First-principles data

Ir6Sn5B2 (P-62m) / r2SCAN / 1D u_rms(Ir) at 298 K: 0.064 Å / 1D u_rms(Sn) at 298 K: 0.070 Å / 1D u_rms(B) at 298 K: 0.073 Å
SrCr(PO4)2 (P-1) / r2SCAN+U / Curie temperature: 4.6 K / magnetic ordering temperature in the mean-field approximation: 25 K / Curie-Weiss temperature θ_CW: 25 K / bandwidth of spin-wave excitations: 13 meV / quadratic spin-wave dispersion coefficient: 5.1 meV Å² / micromagnetic exchange constant: 0.03 pJ/m
monoclinic La4PNS2 (P2/m) / r2SCAN / main component V_zz of the EFG tensor at P: 0.42 ×10²¹ V/m² / phosphorus electric field gradient (EFG) asymmetry parameter: 0.42 / main component V_zz of the EFG tensor at N: -0.28 ×10²¹ V/m² / nitrogen electric field gradient (EFG) asymmetry parameter: 0.66 / modulus of the nitrogen nuclear quadrupole coupling e²Qq/h: 0.140 MHz / highest nuclear quadrupole resonance frequency of nitrogen: 0.128 MHz
wurtzite BeTe (P63mc) / DD-r2SCANH / calculated E_g (direct): 3.862 eV [experiment: BeTe (F-43m): smallest direct gap = 4.1 eV (298 K)]
tetragonal NiScSb2 (P4/nmm) / r2SCAN / Bader partial charge averaged over Sc sites: 1.56 e / Bader partial charge averaged over Ni sites: -0.43 e / Bader partial charge averaged over Sb sites: -0.57 e
hexagonal CuLaO2 (P63/mmc) / PBEsol / median photon energy hν for optical transitions: 6.209 eV / Voigt–Reuss–Hill shear modulus: 26.25 GPa / Young's modulus (Voigt–Reuss–Hill average): 72.99 GPa / elastic stiffness constant C11: 164.9 GPa / elastic stiffness constant C12: 72.59 GPa
orthorhombic IrRu (Pmma) / r2SCAN / C_abs/V of a small sphere in water (400–700 nm): 6.1 μm²/μm³ / C_abs/V of a small sphere in water (700–1350 nm): 3.2 μm²/μm³
tetragonal Sn6Ge2TeSe7 (I4/mmm) / PET-OMAD-S (machine-learned potential) / atomic volume: 25.7 Å3/atom
Ca2Ni4CuGe3 (P-4m2) / r2SCAN / Re(ε) at 633 nm: -7.2 / optical dielectric constant (imaginary part, 633 nm): 14
orthorhombic Rb2VO8P2 (P212121) / r2SCAN+U shifted to the HSE06 gap / E_onset (direct absorption, α = 1/μm): 5.82 eV / calculated offset of the absorption onset above the band gap: 1.45 eV / E_onset (direct absorption, α = 10/μm): 5.91 eV / direct contribution to the absorption coefficient at 589 nm: 0.00 per μm / ideal solar cell efficiency for a 0.5 μm thick absorber with direct absorption only: 0.0 %
Ag3Mg2SbO6 (P3112) / r2SCAN / heat capacity per unit mass at 300 K: 0.402 kJ/(kg K)
Heusler FeCo2Ge (Fm-3m), Ge 3d core level, reference: germanium, in space group 227 / r2SCAN / electron binding energy with the Fermi level taken as zero: 29.22 eV / core-level shift: -0.14 eV / core-level binding energy shift due to initial-state effects: 0.22 eV / screening contribution to the core-level shift: -0.36 eV
monoclinic NbTaIn2O8 (P2), -0.75% biaxial strain in the (010) plane / r2SCAN / calculated E_g (direct): 4.118 eV
monoclinic RuPS (P21/c), at 300 K / r2SCAN / phonon thermal conductivity in the a direction inside one 100 nm grain: 18 W m⁻¹ K⁻¹ / lattice thermal conductivity κ_L of an individual 100 nm crystallite along the b axis: 18 W m⁻¹ K⁻¹ / phonon thermal conductivity in the c direction inside one 100 nm grain: 20 W m⁻¹ K⁻¹
orthorhombic RuNb3 (Cmcm) / r2SCAN / resistivity–mean free path product along the worst axis: 11.0 ×10⁻¹⁶ Ω m²
tetragonal FeGdSi (P4/nmm) / r2SCAN / main component V_zz of the EFG tensor at Gd: -3.18 ×10²¹ V/m² / gadolinium electric field gradient (EFG) asymmetry parameter: 0.00 / modulus of the gadolinium nuclear quadrupole coupling e²Qq/h: 97.7 MHz / highest nuclear quadrupole resonance frequency of gadolinium: 48.8 MHz / main component V_zz of the EFG tensor at Fe: -1.71 ×10²¹ V/m² / iron electric field gradient (EFG) asymmetry parameter: 0.00
α-UNa2O4, at 300 K / r2SCAN / median free path ℓ of the phonons that carry heat: 14 nm / median heat-carrier speed: 2.8 km/s / median phonon lifetime (heat-carrying modes): 3.9 ps
Na2Ru(NO)(NO2)4(OH)·2H2O (C2/m) / r2SCAN / 4d orbital population per Ru atom (occupied states): 6.3 / VBM-referenced center of mass of the occupied Ru 4d partial DOS: -2.54 eV / 2p orbital population per N atom (occupied states): 2.6 / VBM-referenced center of mass of the occupied N 2p partial DOS: -7.25 eV / 1s orbital population per H atom (occupied states): 0.3 / VBM-referenced center of mass of the occupied H 1s partial DOS: -6.84 eV
BiHfSbO6 (P-31c), (10-10) surface, ending in Sb (out of HfSb) over half a plane of O, half a plane of O, Hf (out of HfSb) and Bi2O4, from the bulk band edges / HSE06 / E_vac − E_CBM: 2.83 eV
rhombohedral Cd3HgSe2Te2 (R3m) / MACE-MPA-0 (machine-learned potential) (remark: without LO-TO splitting) / highest-frequency Γ mode without LO–TO splitting: 176 cm-1
hexagonal Al3Ag2Eu (P6/mmm) / r2SCAN / R at λ = 450 nm: 53 % / R at λ = 550 nm: 64 % / R at λ = 633 nm: 63 % / R at λ = 650 nm: 63 %
tetragonal ZnCdTe2 (I-42d) / r2SCAN+rVV10 / average phonon frequency of the Cd atoms: 97 cm-1 / average phonon frequency of the Zn atoms: 137 cm-1 / average phonon frequency of the Te atoms: 112 cm-1
orthorhombic Pt6NiSb (Fmmm) / r2SCAN / Bader volume averaged over Ni sites: 10.5 Å3 / Bader volume averaged over Pt sites: 16.3 Å3 / Bader volume averaged over Sb sites: 14.6 Å3
Cu3Au(111)/1L PtSe2 / r2SCAN+rVV10 / work of adhesion W_adh for rigid separation: 0.926 J m⁻² / vertical separation d_z at the interface: 2.49 Å / WF of the contact: 5.20 eV / vacuum level (VL) shift due to the added sheet: -0.361 eV